compound  space group  case  method  remark  result  experiment
Pd₃Te₄ (001)  C2/m  top layer Pd, then Te and, on the other side, top layer Te, then Pd  DFT-r2SCAN  -  averaged surface energy E_surf 0.55 J m-2; directionally averaged mean tensile surface stress f 1.1 N/m  -
Hf2Ni2Al  Cmmm  -  DFT-r2SCAN  -  reflectance (λ = 450 nm) 50 %; reflectance (λ = 550 nm) 50 %; reflectance (λ = 633 nm) 54 %; reflectance (λ = 650 nm) 55 %  -
BaAu₂Ga₂  I4/mmm  +2.25% uniaxial strain along [001], other dimensions held  DFT-PBEsol  -  lowest optical phonon frequency at Γ (imaginary shown as negative) 57.51 cm-1  -
Sr₄Fe₃IrSi₄  Pm  -  r2SCAN+rVV10  -  (ρλ)_max (worst transport axis) 123 ×10⁻¹⁶ Ω m²  -
Te₀.₆₇Sb₀.₂₃Se₀.₁ glass  -  -  r2SCAN+rVV10  a learned potential made the glass  ρ 5.79 g/cm^3  -
Pnma LaYO3(001) on F-43m ErNiSb(110)  -  -  r2SCAN+rVV10 with HSE06 band edges  4f levels left out  band offset VBM(LaYO₃) − VBM(ErNiSb) -2.86 eV; band offset CBM(LaYO₃) − CBM(ErNiSb) 3.09 eV  -
cubic lanthanum(III) hydride  -  -  r2SCAN+SOC  -  r²SCAN bandgap including SOC 0.09 eV  optical gap = 1.87 eV
NaW₂O₅(AsO₄)  P2₁2₁2₁  -  DFT-r2SCAN  -  electron effective mass mn* (density of states) 2.4 m₀; Nc at 300 K 9.2e+19 per cm³; energy distance from the lowest conduction band to the next 0.00 eV; mh 4.9 m₀; DOS effective mass m*_DOS (holes) 5.4 m₀; valence-band effective DOS at 300 K 3.1e+20 per cm³  -
Co₅NiPt₄  Pmmm  -  r2SCAN+SOC  -  spin magnetization 1.13 T  -
KCeCuCl6  C2/c  -  r2SCAN+rVV10  -  magnetization M 0.00 μ_B/atom  -
VCo6Zn5  Cmmm  -  DFT-r2SCAN  -  magnetization M 0.00 μ_B/atom  -
Li₃Zn₂SbO₆  C2/m  Co(Zn) center  r2SCAN with HSE06 band edges  -  zero-phonon line energy E_ZPL for capture of an electron by the defect with charge +2 3.71 eV; relaxation energy E_rel (electron capture, initial charge +2) 0.83 eV; average phonon energy for electron capture in charge state +2 70 meV; lower bound on the HR factor for electron capture at charge +2 11.9; classical barrier height Eb for radiationless electron capture at defect charge +2 2.47 eV; Eem (radiative e⁻ capture, initial charge +2) 2.87 eV  -
NaCo₂TeO₆  R3  -  DFT-HSE06  -  calculated band gap 3.93 eV  -
Li₆Ho(BO₃)₃  P2₁/c  V(Li) center, site 4e at 0.43 0.0 0.32  DD-RSH-CAM  further charges may be stable; 4f levels left out  (0/−1) thermodynamic transition level above the valence band edge 2.50 eV; (0/−1) thermodynamic transition level below the conduction band edge 6.62 eV  -
Fr₂NaMoCl₆  Fm3̄m  -  r2SCAN+U+rVV10 shifted to the HSE06 gap  -  E_onset (direct absorption, α = 10/μm) 5.08 eV; direct absorption coefficient at 589 nm 0.00 per μm; η_max of an ideal 0.5 μm thick solar cell (direct transitions only) 0.0 %  -
NbMn  Pm-3m  -  DFT-r2SCAN  -  unscreened Drude plasma frequency ħω_p 5.20 eV; position of the lowest plasmon resonance 11.10 eV; solar absorptivity of the opaque material 40 %; light transmittance τv of a 10 nm layer 8 %; mean imaginary part of the interband dielectric function from 800 to 2500 nm 17  -
Y9In3N2  P-3m1  -  DFT-r2SCAN  -  thermal pressure coefficient along the a axis at 300 K 2.5 MPa/K; ∂Pb/∂T at constant strain at 300 K 2.5 MPa/K; c-axis thermal pressure coefficient at 300 K 2.4 MPa/K  -
TiNbVZn  P4mm  -  DFT-r2SCAN  -  average Bader charge of Ti 0.96 e; average Bader charge of Nb 0.03 e; average Bader charge of V -0.05 e; average Bader charge of Zn -0.95 e  -
ScCu4Al  F-43m  Zn substituting for Al, 1 in 4  HSE03  -  density of states within about 0.4 eV of the Fermi energy 0.276 states/eV per atom  -
Ba₃Ga₄O₉  P1̄  -  r2SCAN+U ΔSCF, scaled to measurement  -  estimated E_abs (Ce³⁺, lowest 4f→5d) 3.43 eV  -
Sc4Pt5Al  P4/mmm  -  DFT-r2SCAN  -  3d orbital population per Sc atom (occupied states) 1.8; centre of gravity of the occupied Sc 3d states with respect to the Fermi energy -3.12 eV; 5d orbital population per Pt atom (occupied states) 9.0; centre of gravity of the occupied Pt 5d states with respect to the Fermi energy -3.89 eV; 3p orbital population per Al atom (occupied states) 2.3; centre of gravity of the occupied Al 3p states with respect to the Fermi energy -4.72 eV  -
Tl₃Bi₂MnSe₆  C2/m  -  r2SCAN+rVV10  -  6s orbital population per Tl atom (occupied states) 1.8; centre of gravity of the occupied Tl 6s states with respect to the Fermi energy -4.76 eV; 6p orbital population per Tl atom (occupied states) 1.1; 6s orbital population per Bi atom (occupied states) 2.0; centre of gravity of the occupied Bi 6s states with respect to the Fermi energy -10.40 eV; 6p orbital population per Bi atom (occupied states) 2.3  -
Bi₂Si₂O₇  C2/m  Biᵢ center  r2SCAN with HSE06 band edges  further charges may be stable  zero-phonon line energy E_ZPL for capture of an electron by the defect with charge +3 1.83 eV; relaxation energy E_rel (electron capture, initial charge +3) 1.31 eV; average phonon energy for electron capture in charge state +3 34 meV; classical barrier height Eb for radiationless electron capture at defect charge +3 0.05 eV  -
La3Co3Ga  Cmcm  -  DFT-r2SCAN  -  average Bader charge of La 1.08 e; average Bader charge of Co -0.85 e; average Bader charge of Ga -0.69 e  -
Ti3AuC  Pm-3m  -  DFT-r2SCAN  -  elastic stiffness constant C11 389 GPa; elastic stiffness constant C12 80.3 GPa; elastic stiffness constant C44 104 GPa  -
2H-copper aluminum dioxide (101̄0)  P6₃/mmc  12.3 Å film  PBEsol+U  -  E_vac − E_VBM 5.19 eV  -
stannite Cu₂CdSiTe₄  -  Si(Cu) center  r2SCAN+rVV10 with HSE06 band edges  -  unpaired-spin count for q = +3 0.00; unpaired-spin count for q = +1 0.00; unpaired-spin count for q = 0 1; unpaired-spin count for q = -1 0.00  -
InSe(0001) [P6₃/mmc] on top of orthorhombic AlGaN₂(010) [wurtzite (10-10)]  -  -  r2SCAN+rVV10 with HSE06 band edges  -  band offset VBM(InSe) − VBM(AlGaN₂) 0.82 eV; band offset CBM(InSe) − CBM(AlGaN₂) -2.45 eV  -
LaPdAgAl₂  P4/nmm  -  DFT-r2SCAN  -  average Bader volume per La atom 22.8 Å³; average Bader volume per Pd atom 25.9 Å³; average Bader volume per Ag atom 29.9 Å³; average Bader volume per Al atom 12.2 Å³  -
As₄Se₃S₃ (001)  Cm  -  r2SCAN+rVV10  -  γ_surf 0.25 J m-2  -
La₃SeS₃  R3̄  -  DFT-HSE06  -  calculated band gap 0.00 eV  -
AgCl₄  C2/m  -  rev-vdW-DF2  -  atomic volume 27.6 Å3/atom  -